Computed values

Formula  Symmetry  System  Theory  Unrelaxed formation energy [eV]  Change of net moment [μB]
AlB2-type CrB2  P6/mmm  neutral B vacancy, B-rich  DFT (r2SCAN)  1.40  0.3
PdZrGe  Pnma  neutral zirconium vacancy, Zr-rich regime  DFT (r2SCAN)  4.18  0.0